Simulation summary

| Crystal | Symmetry | Case | Functional | Remark | Result |
|---|---|---|---|---|---|
| paramontroseite O2V | No. 62 | +1.2% biaxial strain in the (010) plane | PBEsol+U | - | D(E) averaged from about 0.4 eV below to about 0.4 eV above EF 0.112 states/eV per atom; spin polarisation near the Fermi level 99.97 %; largest local magnetic moment (spin contribution) 1.087 Bohr magnetons |
| tetragonal B2CPt2Y | No. 139 | - | HSE | - | D(E) averaged from about 0.4 eV below to about 0.4 eV above EF 0.258 states/eV per atom |
| γ′-Co3Ta | - | beryllium at the cobalt position, 16.7% Be | vdW-DF-cx | - | D(E) averaged from about 0.4 eV below to about 0.4 eV above EF 0.600 states/eV per atom |
| rhombohedral NiO6Pb2Pt | No. 146 | iron at the lead position (site 2 of 2), 1 in 6 | r²SCAN | not the ground state | D(E) averaged from about 0.4 eV below to about 0.4 eV above EF 0.214 states/eV per atom; spin polarisation near the Fermi level -10.72 %; total spin moment per cell 10.27 Bohr magnetons; largest local magnetic moment (spin contribution) 4.003 Bohr magnetons |